Simulation summary

With r2SCAN+rVV10, we obtain for brannerite-type V2MgO6 (temperature: 300 K) a cubic anharmonicity of the forces at classical thermal amplitudes as a percentage of the harmonic term of 15, a 100 × τ_4ph⁻¹/τ_total⁻¹ for heat-carrying modes of 11 and a Wigner coherence term as a percentage of total κL of 5. Calculations on C18H8S6 in P21/c with r2SCAN+rVV10 yield a mean atoms-in-molecules (AIM) charge on C of -0.12 e, a mean atoms-in-molecules (AIM) charge on H of 0.08 e and a mean atoms-in-molecules (AIM) charge on S of 0.25 e. With r2SCAN+rVV10, we obtain for amorphous Ti68Nb18Al14 oxide (remark: a learned potential made the glass; this method failed its lab check; its conductivities tend to be low) a harmonic (Allen-Feldman) thermal conductivity at 100 K of 0.502 W/(m K), a harmonic (Allen-Feldman) thermal conductivity at 150 K of 0.741 W/(m K), a harmonic (Allen-Feldman) thermal conductivity at 200 K of 0.916 W/(m K), a harmonic (Allen-Feldman) thermal conductivity at 250 K of 1.04 W/(m K), a harmonic (Allen-Feldman) thermal conductivity at 400 K of 1.25 W/(m K) and a harmonic (Allen-Feldman) thermal conductivity at 500 K of 1.32 W/(m K). Calculations on a neutral Al vacancy in AlZnCuCa in R3m (calculated in a cell of 32 atoms) with HSEsol yield a DOS within ~0.4 eV of EF of 0.353 states/eV per atom. Calculations on W2YSi2C in P4/mmm with r2SCAN yield a principal EFG component Vzz at the C site of 2.84 ×10²¹ V/m² and a quadrupole asymmetry parameter for carbon of 0.00. With r2SCAN+rVV10, we obtain for Cs2Ag2TiS4 in P42/mcm (at 300 K) a cubic anharmonicity of the forces at classical thermal amplitudes as a percentage of the harmonic term of 21, a 100 × τ_4ph⁻¹/τ_total⁻¹ for heat-carrying modes of 15 and a Wigner coherence term as a percentage of total κL of 10. With r2SCAN with HSE06 band edges, we obtain for CrP2 on GaN(10-10) (remark: this method failed its lab check) a Schottky barrier to the conduction band of 1.01 eV and a Schottky barrier to the valence band of 2.14 eV. With r2SCAN, we obtain for CaAg2Au8 in C2/m a R at λ = 450 nm of 47 %, a R at λ = 550 nm of 71 %, a R at λ = 633 nm of 79 % and a R at λ = 650 nm of 80 %. Calculations on Tl3LiS2 in C2/m with r2SCAN+rVV10 yield an E_exf of 22.0 meV/Å^2, an exfoliation energy E_exf of 71 meV per atom and a monolayer ionization energy of 4.88 eV. With PET-OMat-S (machine-learned potential), we obtain for BiLiRb2 in Cmcm a ΔHf of -0.4 eV per atom. With r2SCAN+rVV10, we obtain for PtZrS3Se in Cm a ΔHf of -1.0 eV per atom. With PBEsol, we obtain for Cu5IrTi2 in C222 an elastic-constant Debye temperature TD of 374.8 K. Calculations on V2Ta2Mg2O9 in P-3c1 with r2SCAN yield a volume of 11 Å³/atom. With HSE06, we obtain for Tl3Ac2NpTe6 in C2/m a theoretical smallest direct gap of 2.11 eV. Calculations on Cs3AcP2O8 in P21/m with r2SCAN yield an average Bader volume of Cs of 31.6 Å^3, an average Bader volume of Ac of 21.9 Å^3, an average Bader volume of P of 2.8 Å^3 and an average Bader volume of O of 16.0 Å^3. Calculations on AlTa5P2 in I4/mcm with r2SCAN yield a N(EF) of 0.44 per eV per atom. With r2SCAN shifted to the HSE06 gap, we obtain for BaVSbO6 in P-31c a n∞ of 2.07, an ion-clamped dielectric constant of 4.27, a n at 589 nm of 2.16, an optical anisotropy Δn in the long-wavelength limit of 0.094, a birefringence (λ = 589 nm) of 0.112 and an Abbe number Vd of 15. Calculations on SrAcB12 in Fm-3m with r2SCAN yield a plasma frequency ωp of 4.25 eV, a root mean square (RMS) electron velocity on the Fermi surface of 10.2 ×10⁵ m/s and a bulk resistivity × electron mean free path of 27.9 ×10⁻¹⁶ Ω m². With r2SCAN, we obtain for ordered Ta0.75Nb0.25 in Fm-3m a volume of 18 Å³/atom. With r2SCAN, we obtain for Sn migration by the interstitial mechanism in Ga2O3 (β-phase, charge +4) (remark: r2SCAN's barrier changed by +0.36 eV from the smaller supercell to the larger, so it may not be converged in the cell's size; In r2SCAN a form with the displaced host atom further from the guest, or the host further rearranged, lies up to 0.5 eV below the lowest compact form; this method missed its lab check) an energy barrier to migration along [0 0 1] of 1.11 eV. Calculations on Mg9CuO10 in C2/m with HSE06 yield a theoretical E_gap of 3.2 eV. With r2SCAN, we obtain for RhNi3Hf4 in Pmm2 a ρλ product along the least favorable axis of 15.5 ×10⁻¹⁶ Ω m². With HSE06, we obtain for monoclinic MoY2O6(100) (top layer O, then O and Y, from the bulk band edges) a surface EA of 3.5 eV. With r2SCAN, we obtain for BiZn2O6P in Pnma an elastic modulus c44 of 31.4 GPa, an elastic modulus c55 of 48.9 GPa and an elastic modulus c66 of 21.7 GPa. Calculations on TiTaC in C2/m with r2SCAN yield a N(EF) of 0.48 per eV per atom. With r2SCAN+D3(BJ), we obtain for C7H11NO4 in P21 (remark: without LO-TO splitting) an ω_max(Γ) of 3653 cm⁻¹. Calculations on a F dopant on an O site in Zn3Ca3Te2O12 in Ia-3d with r2SCAN with HSE06 band edges (remark: further charges may be stable) yield a ZPL energy for hole capture by the -1 charge state of 3.31 eV, an E_rel (h⁺ capture at q = -1) of 1.09 eV, a mean phonon energy of the q → q + 1 hole-capture transition with q = -1 of 57 meV, a HR factor S, lower limit (h⁺ capture, charge state -1) of 19.1, a classical hole capture barrier from the configuration coordinate diagram (initial charge -1) of 1.13 eV and a luminescence band maximum for radiative capture of a hole by the defect with charge -1 of 2.22 eV. Calculations on the H interstitial in ordered In0.75Al0.25Sb in P-43m (in the growth environment that most promotes this defect) with r2SCAN+rVV10 with HSE06 band edges yield an energy of defect formation with the Fermi level at the gap centre of 1.85 eV. With HSE06, we obtain for ZnRb2SeS in P21/m a theoretical smallest direct gap of 2.25 eV and a theoretical E_gap with SO coupling of 2.25 eV. With HSE06, we obtain for FeAgGe2O6 in C2/c a theoretical E_gap of 3.5 eV. With r2SCAN + spin-orbit coupling, we obtain for Pt3DyB in P4mm (remark: The undoped crystal's own electrons and holes change the coefficient by 10 μV/K or more up to 10²¹ per cm³ at 300 K, up to 10²¹ at 600 K and up to 10²¹ at 900 K, and the second set's often at heavier doping and lower temperature too. Those values, of which some even have their sign reversed, hang on the overlap, and on giving electrons and holes the same relaxation time. r2SCAN can close a real gap. In the DFT code and without spin-orbit coupling, HSE06 gives these bands no gap) an undoped thermopower at room temperature with ∇T along a of 2 μV/K, an undoped thermopower at 600 K with ∇T along a of 3 μV/K, an undoped thermopower at 900 K with ∇T along a of 5 μV/K, a thermopower S (undoped, c direction, 300 K) of -4 μV/K, a thermopower S (undoped, c direction, 600 K) of -6 μV/K and a thermopower S (undoped, c direction, 900 K) of -7 μV/K. Calculations on Co3WTi2Ge3(010) in Amm2 (film 5.2 angstroms in thickness) with HSEsol (remark: doubtful: it includes the strain energy of another functional's geometry) yield a surface energy of 2.3 J/m^2.